[r2SCAN] TiNiC in P-62m: titanium 3d occupation number per atom = 2.9, centre of gravity of the occupied Ti 3d states with respect to the Fermi energy = -2.98 eV, nickel 3d occupation number per atom = 8.7, centre of gravity of the occupied Ni 3d states with respect to the Fermi energy = -2.61 eV, carbon 2p occupation number per atom = 3.6, centre of gravity of the occupied C 2p states with respect to the Fermi energy = -4.44 eV
[r²SCAN+rVV10] C4H3NO4S4 in P21/c: effective mass of electrons = 3.10 mₑ
[HSE06] Ra2ScPuO6 in Fm-3m: theoretical bandgap = 2.83 eV
[r2SCAN] Y2MgRh4Ga3 in P-4m2: reflectance trough wavelength = 510 nm, dip reflectivity R_dip = 55 %
[r2SCAN] Li2W2O7(001) surface in P-1: surface energy per unit area = 0.36 J/m^2
[r²SCAN with HSE06 band edges] SrCuScSe3 in P21/m, La on Sr's site, in the growth that favours it most: defect formation energy of the +1 charge state for EF at the valence band edge = -0.32 eV, defect formation energy of the 0 charge state for EF at the valence band edge = 0.95 eV
[r²SCAN+rVV10] Ba2Rh2GeSi in P4mm: formation energy = -0.80 eV per atom
[r2SCAN] Zr4Ir in P-42_1c (remark: the crystal is unstable): −ΔE_rxn for H2 uptake = 2.88 eV per molecule